Simulation summary

Nb<sub>2</sub>SnC MAX phase by DFT (r2SCAN) -> S<sub>vib</sub> at 50 K 8.0 J/(mol K), S<sub>vib</sub> at 100 K 31.6 J/(mol K), S<sub>vib</sub> at 200 K 74.8 J/(mol K), S<sub>vib</sub> at 298 K 106.4 J/(mol K), S<sub>vib</sub> at 600 K 170.0 J/(mol K), S<sub>vib</sub> at 1000 K 219.2 J/(mol K)
Pd<sub>8</sub>CuP<sub>2</sub> in C2/m, monoclinic by DFT (r2SCAN) -> energy above the convex hull 26 meV atom⁻¹, atomisation energy per atom 4.33 eV per atom, N(E<sub>F</sub>) 0.42 per eV per atom, unrenormalised electronic heat capacity coefficient 10.9 mJ/(mol K²), calculated density 10.09 g cm⁻³
FeCo<sub>6</sub> in I4/mmm, tetragonal by DFT (r2SCAN) -> energy above the convex hull 3 meV atom⁻¹, atomisation energy per atom 4.78 eV per atom, N(E<sub>F</sub>) 0.80 per eV per atom, unrenormalised electronic heat capacity coefficient 13.30 mJ/(mol K²), calculated density 8.75 g cm⁻³
TaFeNi<sub>2</sub> in P4/mmm, tetragonal by PBEsol+DMFT -> electronic specific-heat coefficient γ 24.440 mJ/(mol K²)